C15 Co$_{2}$Sc, (1 1 1) slab, top layer Co, then Sc and, on the other side, top layer Sc, then 3 Co by r²SCAN → mean E$_{surf}$ 2.05 J m-2, mean tensile surface stress τ (in-plane average) 2.5 N/m